Simulation summary

Formula  Symmetry  Functional  Result
Sb2AlP2As  #164  optB86b-vdW  unit cell volume (6 atoms) 126.0 Å³; volume per atom 21.00 Å³
eskolaite (Cr2O3)  -  MACE-MPA-0 (machine-learned potential)  unit cell volume (hexagonal axes) 307.6 Å³; number of atoms in the cell 30; volume per atom 10.25 Å³
Fe6Pt5Ni  Immm  EAM (force field)  unit cell volume (Z = 2) 299.7 Å³; volume per atom 12.49 Å³
SnGe2N4  R-3m  r2SCAN  unit cell volume (hexagonal axes, Z = 3) 252.8 Å³; volume per atom 12.04 Å³
W2Mo2N3F9  P1  r2SCAN+U  unit cell volume 247.2 Å³; number of atoms in the cell 16
GdAgCl4  #60  PBE+U  unit cell volume 675.8 Å³; number of atoms in the cell 24
CaFeOSe  P21  r2SCAN+rVV10  unit cell volume (Z = 2) 148.2 Å³
Al2PAs  #31  PBEsol  unit cell volume 173.2 Å³; number of formula units Z 2
CsCuFe2Se4  #37  r2SCAN  unit cell volume (Z = 4) 967.4 Å³; volume per atom 30.23 Å³
Rh2CdHg3  #65  r2SCAN+D3(BJ)  unit cell volume 211.6 Å³; number of formula units Z 2
CoCu  #194  PET-OMat-S (machine-learned potential)  unit cell volume (Z = 2) 45.33 Å³
AlB2As3  #119  PBEsol  unit cell volume 197.6 Å³; number of formula units Z 2